Computed values

## orthorhombic Nb₂Mn (Cmmm, No. 65)
DFT-r2SCAN results
shear modulus: 86 GPa
Young's modulus: 217 GPa

## film of HfW₂(110) [Fd-3m] on AlSb(110) [F-43m]
r²SCAN+rVV10 results
remark: this method failed a lab check: work of separation
work of separation: 2.98 J/m²